r2SCAN meta-GGA run on orthorhombic Rb₂PdF₃Br in Amm2, #38, (110) face, 9.0 Å thick (remark: doubtful: the cells may differ in a second way, such as a distortion that only some of them made, so their differences needn't come from the stated change) finished: calculated E_g^dir = 1.583 eV